{"formula": "perovskite GdGaO3(110)/monoclinic ScNbO4(010) stack, lattice match 2", "xc": "r2SCAN+rVV10", "work of separation [J/m^2]": 1.74, "minimum distance across the interface d_min [Å]": 2.06, "interface dipole [eV]": -0.0847}
{"formula": "orthorhombic YF3(010)/β-SiB3(010) stack", "xc": "r2SCAN+rVV10", "work of separation [J/m^2]": 0.50, "minimum distance across the interface d_min [Å]": 1.91, "interface dipole [eV]": -0.81}
{"formula": "R-3 CaSnO3(01-12) on F-43m InAs(110)", "xc": "r2SCAN+rVV10", "work of separation [J/m^2]": 0.643, "minimum distance across the interface d_min [Å]": 2.16, "interface dipole [eV]": -0.767}
{"formula": "bcc Na(111)/CsCl-type NdZn(111) stack, lattice match 3", "xc": "r2SCAN+rVV10", "work of separation [J/m^2]": 1.13, "minimum distance across the interface d_min [Å]": 3.00, "Φ(Na) − Φ(NdZn) [eV]": -1.05}
{"formula": "tetragonal MgF2(110)/orthorhombic YF3(010) stack", "xc": "r2SCAN+rVV10", "work of separation [J/m^2]": 0.88, "minimum distance across the interface d_min [Å]": 1.92, "interface dipole [eV]": 1.09}
{"formula": "hexagonal Nb3S4(10-10)/cubic TaN(100) stack", "xc": "r2SCAN+rVV10", "work of separation [J/m^2]": 1.82, "minimum distance across the interface d_min [Å]": 2.17, "Φ(Nb3S4) − Φ(TaN) [eV]": 0.516}
{"formula": "bcc Na(110)/CsCl-type SmRh(110) stack, lattice match 2", "xc": "r2SCAN+rVV10", "work of separation [J/m^2]": 1.02, "minimum distance across the interface d_min [Å]": 2.86, "Φ(Na) − Φ(SmRh) [eV]": -0.548}
{"formula": "Ir(001)/GeO2(0001) (quartz type)", "xc": "r2SCAN+rVV10", "remark": "this method failed a lab check: a work of adhesion's change between two substrates", "work of separation [J/m^2]": 0.45, "work of adhesion (capped at twice the metal surface energy) [J/m^2]": 0.45, "Young contact angle θY [deg]": 151}
{"formula": "tetragonal SrHBr(001)/hexagonal WSe2(0001) stack", "xc": "r2SCAN+rVV10", "work of separation [J/m^2]": 0.232, "minimum distance across the interface d_min [Å]": 3.65, "interface dipole [eV]": -0.124}
{"formula": "rhombohedral CaCN2(01-12)/cubic PbTe(110) stack", "xc": "r2SCAN+rVV10", "work of separation [J/m^2]": 0.424, "minimum distance across the interface d_min [Å]": 2.60, "interface dipole [eV]": -0.580}
{"formula": "P6/mmm YGa2(11-20) on R-3m Pt2Te3(0001)", "xc": "r2SCAN+rVV10", "work of separation [J/m^2]": 1.11, "minimum distance across the interface d_min [Å]": 2.67, "Φ(YGa2) − Φ(Pt2Te3) [eV]": -0.33}
{"formula": "two-layer CuI slab", "xc": "r2SCAN+rVV10", "work of separation [J/m^2]": 0.251, "shear stiffness [GPa/nm]": 9.25, "interlayer distance between facing atomic planes [Å]": 3.39}
{"formula": "tetragonal TiAl(110)/trigonal HfTe2(0001) stack", "xc": "r2SCAN+rVV10", "work of separation [J/m^2]": 0.92, "minimum distance across the interface d_min [Å]": 2.77, "Φ(TiAl) − Φ(HfTe2) [eV]": -0.67}
{"formula": "fcc Cu(100)/tetragonal ZrSiSe(001) stack", "xc": "r2SCAN+rVV10", "work of separation [J/m^2]": 1.31, "minimum distance across the interface d_min [Å]": 2.47, "Φ(Cu) − Φ(ZrSiSe) [eV]": -0.30}
{"formula": "fcc Th(111)/hexagonal AlN(0001)A stack", "xc": "r2SCAN+rVV10", "remark": "this method failed a lab check: work of separation", "work of separation [J/m^2]": 3.31}
{"formula": "Im-3m Fe(100) on Fm-3m Ag(100)", "xc": "r2SCAN+rVV10", "work of separation [J/m^2]": 3.09, "minimum distance across the interface d_min [Å]": 2.76, "Φ(Fe) − Φ(Ag) [eV]": -0.494}
{"formula": "tetragonal InGaP2(100) [zincblende (110)]/cubic CsAu(100) stack", "xc": "r2SCAN+rVV10", "work of separation [J/m^2]": 1.03, "minimum distance across the interface d_min [Å]": 2.51, "interface dipole [eV]": 0.77}
{"formula": "trigonal Ti2O(0001)/hexagonal Li3P(0001) stack, lattice match 3", "xc": "r2SCAN+rVV10", "remark": "this method failed a lab check: work of separation", "work of separation [J/m^2]": 1.32}
{"formula": "fcc Cu(111)/hexagonal Ta2GaC(0001) stack", "xc": "r2SCAN+rVV10", "work of separation [J/m^2]": 4.52, "minimum distance across the interface d_min [Å]": 2.48, "Φ(Cu) − Φ(Ta2GaC) [eV]": -0.235}
{"formula": "P63/mmc Pt2B(0001) on Fd-3m MgAl2O4(111)", "xc": "r2SCAN+rVV10", "remark": "this method failed a lab check: work of separation", "work of separation [J/m^2]": 2.04}
{"formula": "Pm-3m VIr3(100) on Pm-3m SrTiO3(110), fit 3", "xc": "r2SCAN+rVV10", "remark": "this method failed a lab check: work of separation", "work of separation [J/m^2]": 2.08}
{"formula": "La(111)/B-ended CuAl2-type Mo2B(001)", "xc": "r2SCAN+rVV10", "work of separation [J/m^2]": 3.15, "work of adhesion (capped at twice the metal surface energy) [J/m^2]": 1.70, "Young contact angle θY [deg]": 0, "metal–substrate distance [Å]": 2.02}
{"formula": "cubic TaC(100)/cubic LaMg2(100) stack", "xc": "r2SCAN+rVV10", "work of separation [J/m^2]": 2.03, "minimum distance across the interface d_min [Å]": 2.21, "Φ(TaC) − Φ(LaMg2) [eV]": 0.11}
{"formula": "bcc Li(100)/tetragonal Nb3Si2(100) stack", "xc": "r2SCAN+rVV10", "work of separation [J/m^2]": 2.17, "minimum distance across the interface d_min [Å]": 2.48, "Φ(Li) − Φ(Nb3Si2) [eV]": -1.34}